With r²SCAN+rVV10, we obtain for cubic BaSrAgSb [F-43m, No. 216] (remark: without LO-TO splitting) an ω_max(Γ) of 104 cm-1.